copper indium aluminum selenide (CuInAl4Se8) (C2) (absolute temperature 300 K) was studied in r²SCAN, where its intragrain lattice thermal conductivity along a for a grain size of 100 nm equals 2.4 W/(m·K), its b-axis lattice thermal conductivity of a single 100 nm grain equals 2.6 W/(m·K) and its lattice thermal conductivity κL of an individual 100 nm crystallite along the c axis equals 2.4 W/(m·K).

Ag2 Ge1 S3 Se1 Zn1 (Cm) was studied in r²SCAN, where its compression modulus equals 63 GPa.